First-principles data

- TiMnRhSn (F$\bar{4}$3m): r2SCAN E$_{hull}$ 86 meV atom⁻¹, cohesive energy per atom 4.60 eV per atom, DOS at the Fermi level 0.65 per eV per atom, unenhanced Sommerfeld coefficient γ 6.16 mJ/(mol K²), calculated density 8.54 g/cm³, formation energy per atom including spin-orbit coupling -0.449 eV per atom
- WCo8 (I4/mmm): PBEsol+DMFT linear specific heat coefficient γ 69.399 mJ/(mol K²)
- SrCaO$_{2}$ (R$\bar{3}$m): r2SCAN lowest ω$_{opt}$(Γ) (< 0 if imaginary) 142.3 cm^-1, average linear CTE at 300 K 11.74 ppm/K, α$_{⊥c}$(300 K) 12.04 ppm/K, α$_{c}$ at 300 K 11.15 ppm/K, average Grüneisen parameter at 300 K 1.574, heat capacity at 300 K under constant pressure 88.32 J/(mol K)
- YPdZnSi$_{2}$ (I$\bar{4}$m2): r2SCAN E$_{hull}$ 0.0 meV atom⁻¹, cohesive energy per atom 4.58 eV per atom, DOS at the Fermi level 0.19 per eV per atom, unenhanced Sommerfeld coefficient γ 2.25 mJ/(mol K²), calculated density 6.26 g/cm³
- monoclinic wolframite scandium niobate (ScNbO4): PET-OMAD-S (machine-learned potential) lowest ω$_{opt}$(Γ) (< 0 if imaginary) 133.4 cm^-1, average linear CTE at 300 K 4.161 ppm/K, average Grüneisen parameter at 300 K 0.744, heat capacity at 300 K under constant pressure 114.12 J/(mol K), entropy at 298.15 K 105.96 J/(mol K)
- ZrAg$_{2}$ (P6/mmm): r2SCAN E$_{hull}$ 20 meV atom⁻¹, cohesive energy per atom 3.87 eV per atom, DOS at the Fermi level 0.66 per eV per atom, unenhanced Sommerfeld coefficient γ 4.68 mJ/(mol K²), calculated density 9.13 g/cm³
- Zr$_{3}$VRu$_{4}$ (Im$\bar{3}$m): PBEsol+DMFT linear specific heat coefficient γ 21.208 mJ/(mol K²)
- MnPuO$_{4}$ (Cmmm): r2SCAN+U E$_{hull}$ 152 meV atom⁻¹, DOS at the Fermi level 0.39 per eV per atom, unenhanced Sommerfeld coefficient γ 5.52 mJ/(mol K²), calculated density 8.14 g/cm³, formation energy per atom including spin-orbit coupling -2.670 eV per atom
- TiPt$_{9}$Al$_{2}$ (P4/mmm): r2SCAN E$_{hull}$ 0.0 meV atom⁻¹, cohesive energy per atom 6.06 eV per atom, DOS at the Fermi level 0.54 per eV per atom, unenhanced Sommerfeld coefficient γ 15.2 mJ/(mol K²), calculated density 17.34 g/cm³, formation energy per atom including spin-orbit coupling -0.787 eV per atom
- CsBaSr$_{2}$Mg$_{7}$Al$_{9}$N$_{16}$ (P1): r2SCAN, harmonic r2SCAN first phonon gap ω$_{top}$/ω$_{bottom}$ (no gap = 1) 1, ZPVE (r²SCAN) 76.9 meV atom⁻¹, harmonic vibrational entropy at 298 K from r2SCAN 580 J/(mol K)
- CaSc2Pd9 (R-3m): r2SCAN E$_{hull}$ 184 meV atom⁻¹, cohesive energy per atom 4.50 eV per atom, DOS at the Fermi level 0.76 per eV per atom, unenhanced Sommerfeld coefficient γ 21.4 mJ/(mol K²), calculated density 8.61 g/cm³
- Rh4Fe (R-3m), at 12 GPa: PBEsol+DMFT linear specific heat coefficient γ 35.290 mJ/(mol K²)
- Ca$_{5}$MgTe$_{6}$ (C2/m): r2SCAN+rVV10 S$_{vib}$(50 K) 68 J/(mol K), S$_{vib}$(100 K) 192 J/(mol K), S$_{vib}$(200 K) 368 J/(mol K), S$_{vib}$(298 K) 482 J/(mol K), S$_{vib}$(600 K) 688 J/(mol K), S$_{vib}$(1000 K) 839 J/(mol K)
- Hf$_{5}$Ru$_{6}$Sb (Immm): r2SCAN E$_{hull}$ 25 meV atom⁻¹, cohesive energy per atom 6.76 eV per atom, DOS at the Fermi level 0.42 per eV per atom, unenhanced Sommerfeld coefficient γ 11.9 mJ/(mol K²), calculated density 13.4 g/cm³, formation energy per atom including spin-orbit coupling -0.753 eV per atom
- Sc$_{3}$RuGa$_{2}$Zn$_{3}$ (P$\bar{6}$2m): PBEsol+DMFT linear specific heat coefficient γ 20.457 mJ/(mol K²)
- La$_{2}$PtCuSn$_{4}$ (Amm2): r2SCAN E$_{hull}$ 9 meV atom⁻¹, cohesive energy per atom 4.58 eV per atom, DOS at the Fermi level 0.30 per eV per atom, unenhanced Sommerfeld coefficient γ 5.68 mJ/(mol K²), calculated density 8.43 g/cm³, formation energy per atom including spin-orbit coupling -0.760 eV per atom
- LaMgAg$_{4}$ (F$\bar{4}$3m): r2SCAN E$_{hull}$ 41 meV atom⁻¹, cohesive energy per atom 3.07 eV per atom, DOS at the Fermi level 0.49 per eV per atom, unenhanced Sommerfeld coefficient γ 6.90 mJ/(mol K²), calculated density 7.75 g/cm³
- a-S$_{60}$Sb$_{40}$: r2SCAN+rVV10 (remark: a learned potential made the glass) vibrational entropy at 300 K 4.47 k_B per atom, ZPVE 32.0 meV atom⁻¹
- LaRhPdSbAs (P4/nmm): r2SCAN E$_{hull}$ 0.0 meV atom⁻¹, cohesive energy per atom 4.85 eV per atom, DOS at the Fermi level 0.39 per eV per atom, unenhanced Sommerfeld coefficient γ 4.60 mJ/(mol K²), calculated density 8.74 g/cm³, formation energy per atom including spin-orbit coupling -1.066 eV per atom
- orthorhombic YMO (YMnO3) (Pnma): r2SCAN+U S$_{vib}$(50 K) 4.0 J/(mol K), S$_{vib}$(100 K) 19.5 J/(mol K), S$_{vib}$(200 K) 58.5 J/(mol K), S$_{vib}$(298 K) 93.5 J/(mol K), S$_{vib}$(600 K) 170.0 J/(mol K), S$_{vib}$(1000 K) 231.0 J/(mol K)
- TaCoCuAl (F$\bar{4}$3m): PBEsol lowest ω$_{opt}$(Γ) (< 0 if imaginary) 147.0 cm^-1, average linear CTE at 300 K 9.211 ppm/K, average Grüneisen parameter at 300 K 1.927, heat capacity at 300 K under constant pressure 93.72 J/(mol K), entropy at 298.15 K 125.68 J/(mol K)
- Y$_{4}$SeS$_{2}$ (R$\bar{3}$m): r2SCAN E$_{hull}$ 0.0 meV atom⁻¹, cohesive energy per atom 5.44 eV per atom, DOS at the Fermi level 0.41 per eV per atom, unenhanced Sommerfeld coefficient γ 6.72 mJ/(mol K²), calculated density 4.89 g/cm³
- Y$_{3}$Ni$_{7}$Rh$_{2}$ (R$\bar{3}$m): r2SCAN E$_{hull}$ 71 meV atom⁻¹, cohesive energy per atom 5.04 eV per atom, DOS at the Fermi level 0.90 per eV per atom, unenhanced Sommerfeld coefficient γ 25.4 mJ/(mol K²), calculated density 8.25 g/cm³
- NiCo$_{6}$Ge (P$\bar{6}$m2), under biaxial strain of +0.75% in the (0001) plane: PBEsol+DMFT linear specific heat coefficient γ 91.44 mJ/(mol K²)
- CaMg2Rh (Cmcm): r2SCAN E$_{hull}$ 15 meV atom⁻¹, cohesive energy per atom 3.11 eV per atom, DOS at the Fermi level 0.42 per eV per atom, unenhanced Sommerfeld coefficient γ 4.00 mJ/(mol K²), calculated density 3.58 g/cm³
- Ag9In4 with Au on 11 of 36 Ag sites and Ga on 3 of 16 In sites: r2SCAN relative volume of formation -5.51 %, ΔH$_{f}$ -0.116 eV/atom, E$_{hull}$ (compound itself excluded from the hull) 0.028 eV/atom
- La2Ga7Al (P-4m2): r2SCAN E$_{hull}$ 15 meV atom⁻¹, cohesive energy per atom 3.68 eV per atom, DOS at the Fermi level 0.36 per eV per atom, unenhanced Sommerfeld coefficient γ 8.6 mJ/(mol K²), calculated density 6.45 g/cm³
- NiGeF$_{6}$ (R$\bar{3}$): r2SCAN+U S$_{vib}$(50 K) 8.8 J/(mol K), S$_{vib}$(100 K) 38.4 J/(mol K), S$_{vib}$(200 K) 106.4 J/(mol K), S$_{vib}$(298 K) 164.0 J/(mol K), S$_{vib}$(600 K) 286.4 J/(mol K), S$_{vib}$(1000 K) 384.0 J/(mol K)
- Hf$_{3}$TiO$_{8}$ (P$\bar{1}$): r2SCAN B$_{static}$ 182 GPa, incompressibility at 0 K 175 GPa, incompressibility at 300 K 160 GPa, heat capacity at constant pressure (T = 300 K) 228 J/(mol K), specific heat c at T = 300 K 0.321 J/(g K)
- HfTi$_{3}$Fe$_{4}$ (P4/mmm): r2SCAN E$_{hull}$ 47 meV atom⁻¹, cohesive energy per atom 5.06 eV per atom, DOS at the Fermi level 0.18 per eV per atom, unenhanced Sommerfeld coefficient γ 3.36 mJ/(mol K²), calculated density 8.49 g/cm³, formation energy per atom including spin-orbit coupling -0.177 eV per atom
- Gd$_{3}$FeAlS$_{7}$ (P6$_{3}$): r2SCAN C$_{v}$(50 K) 76 J/(mol K), C$_{v}$(100 K) 164 J/(mol K), C$_{v}$(200 K) 245 J/(mol K), C$_{v}$(298 K) 271 J/(mol K), C$_{v}$(600 K) 292 J/(mol K), C$_{v}$(1000 K) 296 J/(mol K)
- VPt$_{4}$Si$_{5}$ (P3m1), under biaxial strain of +0.8% in the (0001) plane: PBEsol+DMFT linear specific heat coefficient γ 9.67 mJ/(mol K²)